With r²SCAN+U, we obtain for rock salt MgO a unit-cell volume (Z = 4) of 74.32 Å³ and a volume per atom of 9.290 Å³.
With r²SCANh, we obtain for GaK<sub>2</sub>F<sub>5</sub> [P4/mmm, No. 123] a unit-cell volume of 134.1 Å³, a number of atoms in the cell of 8 and a volume per atom of 16.76 Å³.
Calculations on Li2TaSbN4 [C2/m] with MACE-MPA-0 (machine-learned potential) yield a unit-cell volume (16 atoms) of 180.3 Å³.
With MACE-MPA-0 (machine-learned potential), we obtain for MgSn2Bi2 [Cmc21] a unit-cell volume (20 atoms) of 598.6 Å³ and a volume per atom of 29.93 Å³.